DFT results

Calculations on Rb2AgCl3 [Pnma] with r²SCAN+rVV10 yield a nearest neighbours (Ag–Cl) of 2.58 Å and a nearest neighbours (Rb–Cl) of 3.22 Å.
With DFT (r2SCAN), we obtain for Cu6Au3Zn [P21/m] a nearest neighbours (Cu–Cu) of 2.50 Å, a nearest neighbours (Cu–Zn) of 2.58 Å and a nearest neighbours (Cu–Au) of 2.60 Å.